With HSE06, we obtain for BaBeCl4 in P21/m a calculated minimum vertical gap between the valence and conduction bands of 7.41 eV and a calculated band gap with SOC of 7.25 eV.

With vdW-DF3-opt2, we obtain for the strontium gold copper silicide SrAuCuSi2 in F222 a density of states within about 0.4 eV of the Fermi energy of 0.326 states/eV per atom.

With r2SCAN, we obtain for Ni2PdGa2 in P4/mbm a 3d orbital population per Ni atom (occupied states) of 8.9, an occupied Ni 3d band centre relative to EF of -1.89 eV, a 4d orbital population per Pd atom (occupied states) of 9.3, an occupied Pd 4d band centre relative to EF of -2.91 eV, a 4s orbital population per Ga atom (occupied states) of 1.1 and an occupied Ga 4s band centre relative to EF of -7.38 eV.

With r2SCAN+rVV10, we obtain for Amm2 BaTiO3(010) on R-3m KDyS2(10-14) an interface separation energy of 0.97 J m-2, a shortest interatomic distance across the interface of 2.20 Å and an interfacial dipole energy of -0.67 eV.